rhombohedral KRhS2 (R-3m) was studied in r2SCAN, where its volume of the conventional unit cell (hexagonal axes) equals 240.5 Å³, its number of atoms in the cell equals 12 and its volume per atom equals 20.04 Å³.
tetragonal Lu2PdAg (P4/mmm) was studied in MACE-MPA-0 (machine-learned potential), where its volume of the conventional unit cell equals 86.41 Å³ and its number of atoms in the cell equals 4.
Within r2SCAN, cotunnite SrF2 is found to have a volume of the conventional unit cell (12 atoms) of 176.0 Å³.
tetragonal SrRu2SiGe (I4mm) was studied in r2SCAN+D3(BJ), where its volume of the conventional unit cell equals 183.3 Å³, its number of formula units Z equals 2 and its volume per atom equals 18.33 Å³.
Within r2SCAN+U, trigonal Rb3CaV2F9 (P-3m1) is found to have a volume of the conventional unit cell (15 atoms) of 233.4 Å³.
Within r2SCAN, millerite (NiS) (R3m) is found to have a volume of the conventional unit cell (hexagonal axes) of 244.4 Å³ and a number of atoms in the cell of 18.
Ti2SnS2Se4 (P3m1) was studied in r2SCAN+D3(BJ)-ATM, where its volume of the conventional unit cell (Z = 1) equals 204.0 Å³ and its volume per atom equals 22.67 Å³.
trigonal Cs2SeO3 (P-3m1) was studied in HSE06, where its volume of the conventional unit cell equals 307.9 Å³ and its number of atoms in the cell equals 12.